Simulation summary

Gd2CoAl4Ge2 (space group I4/mmm) was studied in PBEsol+DMFT, where its linear specific heat coefficient γ equals 5.130 mJ/(mol K²).

InSe₂O₅F (space group C222₁) was studied in r2SCAN meta-GGA, where its constant-volume heat capacity at 50 K equals 41.4 J/(mol K), its constant-volume heat capacity at 100 K equals 87.3 J/(mol K), its constant-volume heat capacity at 200 K equals 144.9 J/(mol K), its constant-volume heat capacity at 298 K equals 174.6 J/(mol K), its constant-volume heat capacity at 600 K equals 207.9 J/(mol K) and its constant-volume heat capacity at 1000 K equals 217.8 J/(mol K).